Calculated properties

Formula; Space group; Theory; Unit cell volume (Z = 1) [Å³]; Volume per atom [Å³]
PtNi2Si3; P-4m2; PET-OMat-S (machine-learned potential); 83.61; 13.93